| compound | symmetry | case | functional | remark | result | lab value |
|---|---|---|---|---|---|---|
| LaYPtAu | Amm2, orthorhombic | - | r2SCAN | - | energy above hull 37 meV/atom; cohesive energy 5.38 eV/atom; states at Fermi level 0.65 per eV per atom; unenhanced Sommerfeld coefficient 6.16 mJ/(mol K²); density 10.41 g/cm³; formation energy with spin-orbit coupling -1.091 eV/atom | - |
| D03 Fe<sub>3</sub>Ga | - | - | r2SCAN | - | energy above hull 65 meV/atom; cohesive energy 4.27 eV/atom; states at Fermi level 1.19 per eV per atom; unenhanced Sommerfeld coefficient 11.20 mJ/(mol K²); density 8.10 g/cm³ | - |
| La<sub>12</sub>ScIn<sub>3</sub> | P4/mmm, tetragonal | - | r2SCAN | - | energy above hull 22 meV/atom; cohesive energy 3.92 eV/atom; states at Fermi level 1.19 per eV per atom; unenhanced Sommerfeld coefficient 45.0 mJ/(mol K²); density 6.42 g/cm³ | - |
| Ba<sub>2</sub>TiSe<sub>4</sub> | P2<sub>1</sub>/m, monoclinic | - | r²SCAN+rVV10 | - | isochoric heat capacity (50 K) 85.4 J/(mol K); isochoric heat capacity (100 K) 129.5 J/(mol K); isochoric heat capacity (200 K) 157.5 J/(mol K); isochoric heat capacity (298 K) 165.9 J/(mol K); isochoric heat capacity (600 K) 172.2 J/(mol K); isochoric heat capacity (1000 K) 173.6 J/(mol K) | - |
| Ti<sub>6</sub>NSe<sub>2</sub> | C2/m, monoclinic | - | r2SCAN | - | energy above hull 45 meV/atom; cohesive energy 5.28 eV/atom; states at Fermi level 0.52 per eV per atom; unenhanced Sommerfeld coefficient 11.16 mJ/(mol K²); density 5.80 g/cm³ | - |
| ScAuO<sub>2</sub> | R-3m, rhombohedral | - | PET-OMAD-S (machine-learned potential) | - | entropy at 298.15 K 99.44 J/(mol K) | - |
| Zr4VMo5Ir2 | Amm2 | - | PBEsol+DMFT | - | electronic heat capacity coefficient γ 26.68 mJ/(mol K²) | - |
| LaNi2SnAs | P4/nmm | - | r2SCAN | - | energy above hull 125 meV/atom; cohesive energy 4.59 eV/atom; states at Fermi level 0.69 per eV per atom; unenhanced Sommerfeld coefficient 8.15 mJ/(mol K²); density 7.91 g/cm³; formation energy with spin-orbit coupling -0.718 eV/atom | - |
| La<sub>2</sub>Rh<sub>5</sub>Zn<sub>2</sub>In | P4/mbm, tetragonal | - | r2SCAN | - | energy above hull 52 meV/atom; cohesive energy 4.65 eV/atom; states at Fermi level 0.50 per eV per atom; unenhanced Sommerfeld coefficient 11.9 mJ/(mol K²); density 9.68 g/cm³ | - |
| β-Mo<sub>2</sub>N | - | - | a learned potential, harmonic, on a structure that the potential relaxed and DFT didn't | - | ratio of the lowest phonon gap's upper edge to its lower (1 if there is no gap) by a learned potential 1.54; zero-point energy by a learned potential 57.2 meV per atom; vibrational entropy at 298 K by a learned potential 70.8 J/(mol K) | - |
| a-Al<sub>0.85</sub>Si<sub>0.15</sub>O<sub>0.63</sub>N<sub>0.63</sub> | - | - | r²SCAN+rVV10 | a learned potential made the glass | vibrational entropy at 300 K 1.47 k_B per atom; zero-point energy 95.6 meV/atom | - |
| compound PdSn<sub>3</sub> | - | - | r2SCAN | - | volume change on forming from the elements -5.93 %; heat of formation -116.0 kJ/mol; energy above competing phases 5.6 kJ/mol | - |
| D019 YAl<sub>3</sub> | - | - | r²SCAN, harmonic, at constant volume | - | harmonic heat capacity at 298 K by r2SCAN 90.0 J/(mol K) | - |
| C49 TiSi<sub>2</sub> | - | -2% biaxial strain in the (100) plane | PBEsol+DMFT | - | electronic heat capacity coefficient γ 1.974 mJ/(mol K²) | unstrained TiSi2 (face-centred orthorhombic, Fddd): Sommerfeld coefficient = 3.36 mJ/(mol K²) (single crystal, low-temperature heat capacity) |
| SrPd<sub>3</sub>Ge<sub>2</sub> | Imma, orthorhombic | - | r2SCAN | - | energy above hull 11 meV/atom; cohesive energy 4.33 eV/atom; states at Fermi level 0.41 per eV per atom; unenhanced Sommerfeld coefficient 5.82 mJ/(mol K²); density 8.18 g/cm³ | - |
| FeCo<sub>8</sub> | I4/mmm, tetragonal | - | PBEsol+DMFT | - | electronic heat capacity coefficient γ 105.12 mJ/(mol K²) | - |
| Sr8PdRh3O16 | I-4 | - | r2SCAN | - | energy above hull 6 meV/atom; cohesive energy 5.04 eV/atom; states at Fermi level 0.20 per eV per atom; unenhanced Sommerfeld coefficient 13.2 mJ/(mol K²); density 5.91 g/cm³ | - |
| Ag<sub>2</sub>In<sub>2</sub>GeS<sub>6</sub> | Cc, monoclinic | - | r2SCAN | - | vibrational entropy (50 K) 72 J/(mol K); vibrational entropy (100 K) 161 J/(mol K); vibrational entropy (200 K) 298 J/(mol K); vibrational entropy (298 K) 394 J/(mol K); vibrational entropy (600 K) 576 J/(mol K); vibrational entropy (1000 K) 715 J/(mol K) | - |
| La3YAl2 | Pmc21 | - | r2SCAN | - | energy above hull 29 meV/atom; cohesive energy 4.15 eV/atom; states at Fermi level 0.96 per eV per atom; unenhanced Sommerfeld coefficient 13.56 mJ/(mol K²); density 5.18 g/cm³ | - |
| Mg<sub>2</sub>CuAg | P4/mmm, tetragonal | - | r2SCAN | - | energy above hull 30 meV/atom; cohesive energy 2.68 eV/atom; states at Fermi level 0.27 per eV per atom; unenhanced Sommerfeld coefficient 2.56 mJ/(mol K²); density 5.50 g/cm³ | - |
| Mg<sub>3</sub>BN<sub>3</sub> | P4/mmm, tetragonal | - | r2SCAN | - | lowest optical phonon at the zone centre (negative if imaginary) 152.3 cm⁻¹; mean linear thermal expansion coefficient at 300 K 11.18 10⁻⁶/K; thermal expansion coefficient across the c axis at 300 K 13.82 10⁻⁶/K; thermal expansion coefficient along the c axis at 300 K 5.891 10⁻⁶/K; mean Grüneisen parameter at 300 K 1.562; heat capacity at constant pressure at 300 K 123.55 J/(mol K) | - |
| Tl3CeNp3S8 | R-3m | - | r²SCAN+rVV10 | - | energy above hull 50 meV/atom; cohesive energy 4.98 eV/atom; states at Fermi level 0.55 per eV per atom; unenhanced Sommerfeld coefficient 19.5 mJ/(mol K²); density 6.68 g/cm³; formation energy with spin-orbit coupling -1.512 eV/atom | - |
| Y<sub>2</sub>Cu<sub>2</sub>O<sub>5</sub> | C2/m, monoclinic | - | PBEsol+DMFT | - | electronic heat capacity coefficient γ 32.148 mJ/(mol K²) | - |
| Sc6SbP2Se3 | C2/m | - | r2SCAN | - | energy above hull 39 meV/atom; cohesive energy 5.12 eV/atom; states at Fermi level 0.37 per eV per atom; unenhanced Sommerfeld coefficient 10.4 mJ/(mol K²); density 4.60 g/cm³; formation energy with spin-orbit coupling -1.699 eV/atom | - |